{"compound": "orthorhombic Cu14GaSi", "space_group": "Amm2, No. 38", "method": "r2SCAN", "states at the Fermi level per eV per atom of its element (Cu 3d)": 0.10, "states at the Fermi level per eV per atom of its element (Ga 4s)": 0.12, "states at the Fermi level per eV per atom of its element (Ga 4p)": 0.33, "states at the Fermi level per eV per atom of its element (Si 3p)": 0.37}
{"compound": "triclinic SrCa3Rh", "space_group": "P-1, No. 2", "method": "r2SCAN", "elastic constant (C24) [GPa]": -2.6, "elastic constant (C25) [GPa]": -3.7, "elastic constant (C26) [GPa]": 1.5, "elastic constant (C34) [GPa]": 1.9, "elastic constant (C35) [GPa]": -4.2, "elastic constant (C36) [GPa]": -2.8}